Computed values

Q: What does DFT (r2SCAN) give for BaLaNi10 (Pmmm)?
A: The dNN(Ni–Ni) is 2.41 angstrom, the dNN(La–Ni) is 2.85 angstrom and the dNN(Ba–Ni) is 2.95 angstrom.

Task: estimate the DFT (r2SCAN) result for SrAl₂Cm₂O₇ (I4/mmm).
Answer: absolute local spin moment on curium including SOC 6.21 Bohr magnetons

Task: estimate the DFT (r2SCAN) result for Ti3VAl2 (Cmmm).
Answer: Curie transition temperature 309 K, mean-field critical temperature 397 K, Curie-Weiss temperature θCW 397 K and spin wave (SW) bandwidth WSW 377 meV

Task: estimate the DFT (r2SCAN) result for ScMg₃Pt₄ (Pmma).
Answer: 3d-projected local density of states at the Fermi level per eV per scandium atom 0.48 and 5d-projected local density of states at the Fermi level per eV per platinum atom 0.17

Task: estimate the DFT (r2SCAN) result for lanthanum pentaphosphide (P2₁/m) (evaluated at temperature T = 300 K).
Answer: force from third-order IFCs as % of that from second-order IFCs at classical thermal displacements 17, % of heat-carrying phonon scattering from 4ph processes 9 and percentage of lattice thermal conductivity from wave-like tunnelling 8

Task: estimate the hybrid DFT (HSE06) result for AgGe₂P₃ (Imm2).
Answer: computed direct band gap 0.33 eV

Task: estimate the DFT (r2SCAN) result for F on O's site next to Ge on Y's site in cubic Y2O3 (Ia-3).
Answer: lowest energy found relative to the nearest-neighbour configuration for defects 4.0 Å apart in charge state +2 0.50 eV, lowest energy found relative to the nearest-neighbour configuration for defects 4.22 Å apart in charge state +2 0.61 eV, lowest energy found relative to the nearest-neighbour configuration for defects 4.47 Å apart in charge state +2 0.56 eV, lowest energy found relative to the nearest-neighbour configuration for defects 4.49 Å apart in charge state +2 0.54 eV, lowest energy found relative to the nearest-neighbour configuration for defects 4.5 Å apart in charge state +2 0.51 eV and lowest energy found relative to the nearest-neighbour configuration for defects 4.51 Å apart in charge state +2 0.55 eV

Q: What does DFT (r2SCAN) give for Ti₄GeSe₈ (R-3m)?
A: The mean-field critical temperature is 252 K, the Curie-Weiss temperature θCW is 249 K and the spin wave (SW) bandwidth WSW is 425 meV.

Q: What does HSE06+D3 give for C₃H₃BrN₂O₃ (P2₁/m) (+0.5% equibiaxial strain in (001))?
A: The largest N–ligand distance in the first coordination shell is 1.378 angstrom and the εzz (z normal to the (001) plane) is -0.143 %.

Task: estimate the DFT (r2SCAN) result for Mg-site Al in ordered Mg₀.₂₅Cd₀.₂₅Zn₀.₅O (P-42m) (substitution level 1/4).
Answer: cell length a 4.712 angstrom, unit cell dimension c 4.598 angstrom, average bond length at the dopant site (4 nearest neighbors) 1.794 angstrom and lattice volume change on a per-atom basis -0.396 %

Task: estimate the DFT-PBEsol result for Nb₅V₂ (I4/mmm) (-3.6% equibiaxial strain in (001)) (remark: doubtful: the average over energy may be far from the value at the Fermi level itself, and can even change the other way).
Answer: density of states within about 0.2 eV of the Fermi energy 1.435 states/eV per atom

Q: What does DFT (r2SCAN) give for a Sr–C defect pair (Sr_Zr–C_O) in monoclinic zirconium oxide?
A: The (2+/0) CTL above the VBM is 2.50 eV, the acceptor ionization energy (0/1-) is 2.50 eV, the (1-/2-) CTL above the VBM is 2.83 eV and the (2-/4-) CTL above the VBM is 3.10 eV.

Q: What does DFT (r2SCAN) give for Mg₂Pt₄Cu₂B (I4/mmm)?
A: The electric field gradient Vzz at Mg is -0.93 ×10²¹ V/m², the magnesium electric field gradient (EFG) asymmetry parameter is 0.00, the magnitude of CQ(Mg) is 4.47 MHz, the highest pure quadrupole resonance frequency of magnesium is 1.34 MHz and the copper electric field gradient (EFG) asymmetry parameter is 0.00.

Q: What does r²SCAN+rVV10 give for CsCl-type TiCo (partner: MgO(001))?
A: The work of adhesion to the MgO(001) surface from r2SCAN with the rVV10 van der Waals correction is 2.40 J/m² and the Wad/W_coh with MgO(001) (r²SCAN+rVV10) is 0.40.

Task: estimate the HSE06+D3(BJ) result for MgAlBF₈ (Cm).
Answer: formation enthalpy -3.40 eV/atom

Q: What does CHGNet 0.3.0 (machine-learned potential) give for L12 VIr₃?
A: The lowest zone-centre optic mode frequency (negative when imaginary) is 56.76 cm^-1.

Q: What does r²SCAN + spin-orbit coupling give for holes in Ga₂SeS₂ (Imm2) (remark: The undoped crystal's own electrons and holes change the coefficient by 10 μV/K or more up to 10¹⁸ per cm³ at 900 K, and the second set's often at heavier doping and lower temperature too. Those values hang on the gap, and on giving electrons and holes the same relaxation time. r2SCAN usually makes a gap too narrow. HSE06 gives these bands a gap of 1.66 eV)?
A: The maximum PF/τ at 300 K with a Seebeck coefficient of at least 100 μV/K in magnitude is 11 ×10¹⁰ W/(m K² s).

Q: What does r²SCAN, intrinsic part, bands filled at 300 K give for Ag₈Au₃ (C2/m)?
A: The r²SCAN intrinsic SHC for a spin current polarized along its flow direction is 91 ħ/e S/cm and the spin Hall conductivity (r2SCAN) is 282 ħ/e S/cm.

Q: What does DFT (r2SCAN) give for ZnAl₂SeS₃ (Cm)?
A: The average high-frequency dielectric constant is 5.008 and the directionally averaged long-wavelength refractive index is 2.238.

Task: estimate the DFT (r2SCAN) result for NbMoCo₆ (P-6m2).
Answer: mean atoms-in-molecules (AIM) basin volume for Nb 11.9 Å3, mean atoms-in-molecules (AIM) basin volume for Mo 12.9 Å3 and mean atoms-in-molecules (AIM) basin volume for Co 11.2 Å3

Task: estimate the DFT (r2SCAN) result for the (110) surface of Sc2V3Si4 (P41212) (ending in Sc4VSi4 over 2 Si).
Answer: Si surface-atom displacement along the outward normal, referenced to the slab center 0.08 angstrom, Sc surface-atom displacement along the outward normal, referenced to the slab center 0.00 angstrom and V surface-atom displacement along the outward normal, referenced to the slab center -0.17 angstrom

Q: What does DFT (r2SCAN) give for La2InGa4Al3 (P-4m2)?
A: The elastic tensor component C11 is 80.7 GPa, the elastic tensor component C12 is 55.4 GPa, the elastic tensor component C13 is 64.6 GPa, the elastic tensor component C33 is 106 GPa, the elastic tensor component C44 is 42.6 GPa and the elastic tensor component C66 is 31.5 GPa.

Q: What does DFT (r2SCAN) give for Mg2Ag3Zn4 (C2/m)?
A: The elastic tensor component C46 is 1.3 GPa.

Q: What does hybrid DFT (HSE06) give for K₃Nd(PO₄)₂ (P2₁/m) (remark: 4f levels left out)?
A: The computed E_gap is 6.71 eV.

Task: estimate the DFT (r2SCAN) result for Y3Co7Ga2 (R-3m).
Answer: ρλ figure of merit along the worst transport axis 31.0 ×10⁻¹⁶ Ω m²

Task: estimate the r²SCAN shifted to the HSE06 gap result for EuSbO2I (Cmcm).
Answer: na(589 nm) 2.41, index of refraction along b at a wavelength of 589 nm 2.35 and RI at 589 nm (along c) 2.38

Task: estimate the DFT (r2SCAN) result for La₂PtCuZn₄ (Amm2).
Answer: 3d orbital population per Cu atom (occupied states) 9.7, centroid of the occupied Cu 3d PDOS (EF = 0) -3.38 eV, 3d orbital population per Zn atom (occupied states) 9.9 and centroid of the occupied Zn 3d PDOS (EF = 0) -7.37 eV

Q: What does r²SCANh give for TaCoSi (F-43m)?
A: The formation enthalpy is -0.56 eV/atom.

Task: estimate the HSE06@PBE result for BaZnAsF (P4/nmm).
Answer: computed E_gap 0.96 eV

Q: What does DFT-PBEsol give for MgCu₂In (P6₃/mmc)?
A: The density of states within about 0.4 eV of the Fermi energy is 0.290 states/eV per atom.

Q: What does r²SCAN+rVV10 give for Janus SnSeS (P3m1) (at 300 K)?
A: The median MFP of heat-carrying phonons is 55 nm, the median group speed of heat-conducting phonon modes is 2.7 km s⁻¹ and the median relaxation time τ of the heat carriers is 18 ps.

Q: What does r²SCAN + spin-orbit coupling give for Ca₃GaN₃ (P6₃/m) (remark: The undoped crystal's own electrons and holes change the coefficient by 10 μV/K or more up to 10¹⁸ per cm³ at 900 K, and the second set's often at heavier doping and lower temperature too. Those values hang on the gap, and on giving electrons and holes the same relaxation time. r2SCAN usually makes a gap too narrow. HSE06 gives these bands a gap of 1.86 eV)?
A: The undoped electrical conductivity over relaxation time along the a axis at 900 K is 0.0044 ×10¹⁸ per Ω m s and the c-axis electrical conductivity per relaxation time σ/τ of the undoped material at 900 K is 0.0034 ×10¹⁸ per Ω m s.